Simulation summary

Formula	Space group	Functional	Result
strontium tetrafluoroborate (Sr(BF4)2)	No. 12	r²SCAN	NN B–F separation 1.39 angstrom; NN Sr–F separation 2.51 angstrom
RhNb3Se6	No. 182	r²SCAN	NN Rh–Se separation 2.53 angstrom; NN Nb–Se separation 2.59 angstrom
Lu5Ge3O	P63/mcm	r²SCAN	NN Lu–O separation 2.43 angstrom; NN Lu–Ge separation 2.83 angstrom
Sb2Se	No. 1	r2SCAN+rVV10	NN Sb–Se separation 2.57 angstrom; Sb–Sb nearest-neighbor distance 2.89 angstrom
K2MgV3F12	C2/m	r2SCAN+U	NN V–F separation 1.91 angstrom; NN Mg–F separation 1.97 angstrom; NN K–F separation 2.77 angstrom
Ir2ZnGe	No. 123	r²SCAN	NN Ir–Ge separation 2.60 angstrom; NN Ir–Zn separation 2.65 angstrom
Ba3AlGe3	No. 44	r²SCAN	NN Al–Ge separation 2.54 angstrom; Ge–Ge nearest-neighbor distance 2.60 angstrom; NN Ba–Ge separation 3.45 angstrom; NN Ba–Al separation 3.49 angstrom
CaIrAl4Si2	No. 123	r²SCAN	Si–Si nearest-neighbor distance 2.36 angstrom; NN Ir–Al separation 2.50 angstrom; NN Ca–Si separation 3.16 angstrom
SrRhBi	No. 62	r2SCAN+rVV10	NN Rh–Bi separation 2.77 angstrom; NN Sr–Rh separation 3.20 angstrom
Ag2Au7In2	Immm	r²SCAN	NN Au–In separation 2.80 angstrom; Au–Au nearest-neighbor distance 2.84 angstrom; NN Ag–Au separation 2.86 angstrom
KHg2Np3Cl12	C2/m	r2SCAN+U	NN Np–Cl separation 2.53 angstrom; NN K–Cl separation 3.04 angstrom; Hg–Hg nearest-neighbor distance 3.32 angstrom
KBe4(BO3)3	No. 13	r²SCAN	NN B–O separation 1.34 angstrom; NN Be–O separation 1.60 angstrom; NN K–O separation 2.79 angstrom
Cs3Ag2I7	I4/mmm	r2SCAN+rVV10	NN Ag–I separation 2.89 angstrom; NN Cs–I separation 3.80 angstrom
NaV2O4	No. 15	r2SCAN+U	NN V–O separation 1.89 angstrom; NN Na–O separation 2.33 angstrom
Mg3WPt12	No. 123	r²SCAN	NN Mg–Pt separation 2.74 angstrom; Pt–Pt nearest-neighbor distance 2.74 angstrom; NN W–Pt separation 2.74 angstrom
Rb2NaPaS4	P2/m	r2SCAN+rVV10	NN Pa–S separation 2.56 angstrom; NN Na–S separation 2.87 angstrom; NN Rb–S separation 3.21 angstrom